Computed values

Experiment gives Li2WO3(TeO3) (P21/c) a density of 5.729 g/cm³ (calculated from unit cell). At the r²SCAN level, Li2WO3(TeO3) (space group P21/c) shows an energy above the convex hull of 0.0 meV/atom, a cohesive energy Ec of 5.06 eV per atom, a volumetric mass density of 5.73 g/cm^3 and a SOC-corrected formation energy of -2.002 eV per atom.